| Crystal | Space group | Method | Remark | Result |
|---|---|---|---|---|
| Te2Se | R3m | r2SCAN meta-GGA | signs depend on the cell's orientation | d33 coefficient for second-harmonic generation 267 pm/V; d31 coefficient for second-harmonic generation 68.9 pm/V; d22 coefficient for second-harmonic generation 53.5 pm/V |
| V6Ca10O25 | P-6 | r2SCAN meta-GGA | signs depend on the cell's orientation | d11 coefficient for second-harmonic generation -1.34 pm/V; d22 coefficient for second-harmonic generation 0.75 pm/V |
| Sr3WO6 | Cc | r2SCAN meta-GGA | signs depend on the cell's orientation | d11 coefficient for second-harmonic generation 0.92 pm/V; d32 coefficient for second-harmonic generation -0.36 pm/V; d13 coefficient for second-harmonic generation -0.28 pm/V; d12 coefficient for second-harmonic generation 0.19 pm/V; d31 coefficient for second-harmonic generation -0.12 pm/V; d33 coefficient for second-harmonic generation 0.06 pm/V |
| BaAg2GeSeS3 | P1 | r2SCAN meta-GGA | signs depend on the cell's orientation | d11 coefficient for second-harmonic generation -13.2 pm/V; d22 coefficient for second-harmonic generation -9.93 pm/V; d23 coefficient for second-harmonic generation 9.33 pm/V; d12 coefficient for second-harmonic generation 5.56 pm/V; d13 coefficient for second-harmonic generation 4.21 pm/V; d31 coefficient for second-harmonic generation -4.13 pm/V |